We ran DFT-PBEsol on wurtzite GaSb and found that its unit cell volume (Z = 2) is 114.0 Å³.
We ran DFT-PBEsol on rock-salt NaCl in Fm-3m and found that its unit cell volume is 176.4 Å³ and its number of atoms in the cell is 8.
We ran DFT-PBEsol on TiZr₆Bi in R3̄, #148 and found that its unit cell volume (hexagonal axes, 24 atoms) is 520.4 Å³ and its volume per atom is 21.68 Å³.
When AgCu₂Sn in P6̄m2, #187 is calculated with PET-OMAD-S (machine-learned potential), the unit cell volume is 69.11 Å³ and the number of atoms in the cell is 4.
When ZrNi8Zn5Ga2Al2 in Amm2 is calculated with DFT-r2SCAN, the conventional cell volume is 452.9 Å³ and the number of atoms in the cell is 36.
When otavite (CdCO₃) in R3̄c, #167 is calculated with MACE-MPA-0 (machine-learned potential), the volume of the unit cell (hexagonal axes) is 359.4 Å³ and the number of formula units Z is 6.
When TiCoPtAl in I4̄m2, #119 is calculated with DFT-PBEsol, the volume of the unit cell is 107.1 Å³, the number of atoms in the cell is 8 and the volume per atom is 13.39 Å³.
We ran r2SCAN+U on KV₃O₆ in P1̄, #2 and found that its unit cell volume (Z = 1) is 143.0 Å³.
When TlAg₂NbSe₄ in I4̄2m, #121 is calculated with HSE06+D3, the cell volume (Z = 2) is 438.6 Å³ and the volume per atom is 27.41 Å³.
When InGaAlAs₃ in P3m1, #156 is calculated with optB88-vdW, the unit cell volume is 154.8 Å³ and the number of atoms in the cell is 6.
When PdNiGeSi in Pmn2₁, #31 is calculated with PET-OMat-S (machine-learned potential), the conventional cell volume is 115.3 Å³, the number of atoms in the cell is 8 and the volume per atom is 14.41 Å³.
When Li₃MnFe₂F₁₂ in I4₁md, #109 is calculated with r2SCAN+U, the cell volume (72 atoms) is 779.0 Å³.